AlGaCu₂S₄ (I-4), at a temperature of 300 K | r²SCAN | frequency below which heat is carried in 100 nm grains (50%): 51 cm-1 | frequency below which heat is carried in 100 nm grains (90%): 95 cm-1
CoZnP₂O₇ (P2₁/c), at a temperature of 600 K | r²SCAN+U | frequency below which heat is carried in 100 nm grains (50%): 67 cm-1 | frequency below which heat is carried in 100 nm grains (90%): 329 cm-1
β-thulium disilicate, at a temperature of 300 K | r²SCAN | frequency below which heat is carried in 100 nm grains (50%): 82 cm-1 | frequency below which heat is carried in 100 nm grains (90%): 331 cm-1
AlInMgTe₄ (I-4), at a temperature of 600 K | r²SCAN+rVV10 | frequency below which heat is carried in 100 nm grains (50%): 34 cm-1 | frequency below which heat is carried in 100 nm grains (90%): 72 cm-1
La6Cu6O17 (P312), at 300 K | r²SCAN | frequency below which heat is carried in 100 nm grains (50%): 46 cm-1 | frequency below which heat is carried in 100 nm grains (90%): 219 cm-1
Gd₆Cs₂N₂Te₇ (C2/m), at a temperature of 600 K | r²SCAN+rVV10 | frequency below which heat is carried in 100 nm grains (50%): 34 cm-1 | frequency below which heat is carried in 100 nm grains (90%): 314 cm-1
CaSe2 (I4/mcm), at 600 K | r²SCAN | frequency below which heat is carried in 100 nm grains (50%): 68 cm-1 | frequency below which heat is carried in 100 nm grains (90%): 133 cm-1
SiTeS (P2₁/c), at a temperature of 600 K | r²SCAN+rVV10 | frequency below which heat is carried in 100 nm grains (50%): 32 cm-1 | frequency below which heat is carried in 100 nm grains (90%): 352 cm-1
lanthanum pentaphosphate (P2₁/c), at a temperature of 300 K | r²SCAN | frequency below which heat is carried in 100 nm grains (90%): 481 cm-1
RuCs₄O₄ (C2/m), at a temperature of 300 K | r²SCAN+rVV10 | frequency below which heat is carried in 100 nm grains (50%): 40 cm-1 | frequency below which heat is carried in 100 nm grains (90%): 315 cm-1